With r2SCAN+rVV10, we obtain for Cs3Dy3PaS8 [R-3m] a Pa spin moment magnitude (with SOC, without 4f moments) of 0.88 μB. With r2SCAN, we obtain for MgSc2SnO6 [P-3m1] a reciprocal of the direction-averaged inverse hole effective mass of 1.895 m0. Calculations on AgBr3H4N [P-4m2] with r2SCAN yield a lightness (L*) of 47, an a* of 13, a CIELAB b* of 60 and a CIELAB chroma C* of 62. With HSE06 + spin-orbit coupling, we obtain for electrons in Sr6P3N [R-3] a Seebeck coefficient S at T = 600 K and doping concentration 1e+18 cm⁻³ of -409 μV K⁻¹, a Seebeck coefficient S at T = 600 K and doping concentration 1e+19 cm⁻³ of -219 μV K⁻¹ and a Seebeck coefficient S at T = 600 K and doping concentration 1e+20 cm⁻³ of -75 μV K⁻¹. With r2SCAN, we obtain for SnV4S8 [F-43m] a K/G of 1.56, a speed of sound (longitudinal) of 5.38 km s⁻¹, a transverse acoustic velocity of 3.16 km s⁻¹, a vm of 3.50 km s⁻¹, a θD of 390 K and an amorphous limit of the lattice thermal conductivity of 0.91 W/m-K. With r2SCAN, we obtain for Al2Co [Fddd] a mean Bader basin volume V_Bader of Co of 24.2 Å3 and a mean Bader basin volume V_Bader of Al of 8.2 Å3. Calculations on AsCa3P [Pnma] with HSE06 yield a calculated band gap of 1.69 eV. With r2SCAN+rVV10, we obtain for Bi2S4Sr [R3m] (remark: doubtful: it includes the strain energy of another functional's geometry) an E_form of -0.83 eV atom⁻¹.